Calculated properties

compound, symmetry, observed, functional, remark, result
Mg-Rh-In compound Mg₂RhIn₂, I4₁/amd, -, r²SCAN, -, hull distance 91 meV/atom; crystal binding energy relative to isolated atoms 3.01 eV atom⁻¹; density of states at the Fermi level 0.42 per eV per atom; bare linear specific-heat coefficient γ_b 5.00 mJ/(mol K²); calculated density 6.00 g/cm³
La2Rh2Ir3B4, Fmmm, -, r²SCAN, -, hull distance 37 meV/atom; crystal binding energy relative to isolated atoms 6.68 eV atom⁻¹; density of states at the Fermi level 0.27 per eV per atom; bare linear specific-heat coefficient γ_b 7.0 mJ/(mol K²); calculated density 11.59 g/cm³; E_form (SOC) -0.769 eV atom⁻¹
71.8SiO₂–17.6Al₂O₃–10.6GeO₂ glass (mol%), -, -, r2SCAN+rVV10, a learned potential made the glass, vibrational entropy at 300 K 1.74 k_B per atom; E_ZPE 98.5 meV/atom
sodium titanium oxide Na₂Ti₃O₇, P2₁/m, "heat capacity 229.5 J/(mol K) (monoclinic, 298.15 K)", r²SCAN, -, C_v(50 K) 32 J/(mol K); C_v(100 K) 96 J/(mol K); C_v(200 K) 185 J/(mol K); C_v(298 K) 229 J/(mol K); C_v(600 K) 277 J/(mol K); C_v(1000 K) 290 J/(mol K)
cobalt tantalum oxide CoTa₂O₆, P4₂/mnm, -, "harmonic phonons (r2SCAN, with PBEsol+U's Born charges)", -, "ratio of the frequencies just above and just below the lowest phonon gap in r2SCAN (1 for a gapless spectrum) 1.01; r2SCAN ZPE 66.8 meV/atom; S_vib(298 K, r2SCAN) 179.1 J/(mol K); harmonic phonon specific heat C_ph at 298 K using the r2SCAN functional 171.0 J/(mol K)"
Cr-Ru-Ir compound CrRu₆Ir₂, C2/m, -, r²SCAN, -, hull distance 62 meV/atom; crystal binding energy relative to isolated atoms 6.19 eV atom⁻¹; density of states at the Fermi level 0.87 per eV per atom; bare linear specific-heat coefficient γ_b 18.45 mJ/(mol K²); calculated density 14.12 g/cm³; E_form (SOC) -0.024 eV atom⁻¹
Y₄CAsSe₂, P2/m, -, r²SCAN, -, hull distance 37 meV/atom; crystal binding energy relative to isolated atoms 5.67 eV atom⁻¹; density of states at the Fermi level 0.24 per eV per atom; bare linear specific-heat coefficient γ_b 4.48 mJ/(mol K²); calculated density 5.57 g/cm³
calcium zinc antimonide CaZnSb₂, I4/mmm, -, r2SCAN+rVV10, -, hull distance 22 meV/atom; crystal binding energy relative to isolated atoms 2.98 eV atom⁻¹; density of states at the Fermi level 0.13 per eV per atom; bare linear specific-heat coefficient γ_b 1.28 mJ/(mol K²); calculated density 5.72 g/cm³; E_form (SOC) -0.611 eV atom⁻¹